Task: estimate the r2SCAN+rVV10 result for SrGdCuTe3 (space group Cmcm).
Answer: enthalpy of formation -1.4 eV atom⁻¹

Task: estimate the PBEsol result for Ni4Sn5Ge3 (space group #215).
Answer: enthalpy of formation -0.2 eV atom⁻¹

Task: estimate the r2SCAN result for MgBeSi2As4 (space group #82).
Answer: enthalpy of formation -0.3 eV atom⁻¹

Task: estimate the r2SCAN result for Sc5In4Ga (space group P4/mmm).
Answer: enthalpy of formation -0.6 eV atom⁻¹

Q: What does MS2 give for Ta5Ge3 (space group #140)?
A: The enthalpy of formation is -0.4 eV atom⁻¹.

Q: What does RPBE give for NaCl-type TmTe (4f electrons treated as valence)?
A: The enthalpy of formation is -1.5 eV atom⁻¹.

Q: What does PBEsol+D3(BJ) give for Cd2InPN4 (space group #31) (remark: doubtful: it includes the strain energy of another functional's geometry)?
A: The enthalpy of formation is -0.2 eV atom⁻¹.

Task: estimate the r2SCAN+rVV10 result for V2MoO8 (space group Cmm2).
Answer: enthalpy of formation -2.3 eV atom⁻¹